Calculated properties

| Crystal | Symmetry | System | Functional | Result |
|---|---|---|---|---|
| tetragonal AgAlGeSe4 | I-4 | - | r²SCAN | static k value 9.4 |
| orthorhombic ordered PbZr0.2Ti0.8O3 | Cmm2 | H_i center, in the growth that favours it most | r²SCAN with HSE06 band edges | defect formation enthalpy with the Fermi energy at midgap 0.86 eV |